r2SCAN shifted to the HSE06 gap run on orthorhombic InCmS₃ (Pmc2₁, No. 26) finished: calculated absorption edge offset above E_g = 0.06 eV, direct-transition absorption onset at α = 10 × 10⁴ cm⁻¹ = 2.99 eV, α_direct at λ = 589 nm = 0.00 per μm, ideal solar cell efficiency for a 0.5 μm thick absorber with direct absorption only = 13.9 %
r2SCAN shifted to the HSE06 gap run on Sr2CuRhO5 (Cmc21) finished: calculated absorption edge offset above E_g = 0.12 eV, direct-transition absorption onset at α = 10 × 10⁴ cm⁻¹ = 1.49 eV, α_direct at λ = 589 nm = 34 per μm, ideal solar cell efficiency for a 0.5 μm thick absorber with direct absorption only = 29.1 %
r2SCAN+U shifted to the HSE06 gap run on triclinic MnSnO(PO₄) (P1̄, No. 2) finished: calculated absorption edge offset above E_g = 0.35 eV, direct-transition absorption onset at α = 10 × 10⁴ cm⁻¹ = 3.52 eV, α_direct at λ = 589 nm = 0.00 per μm, ideal solar cell efficiency for a 0.5 μm thick absorber with direct absorption only = 9.7 %
r2SCAN shifted to the HSE06 gap run on Cs2ZnPb (Cmcm) finished: calculated absorption edge offset above E_g = 0.27 eV, direct-transition absorption onset at α = 10 × 10⁴ cm⁻¹ = 1.42 eV, α_direct at λ = 589 nm = 52 per μm, ideal solar cell efficiency for a 0.5 μm thick absorber with direct absorption only = 18.7 %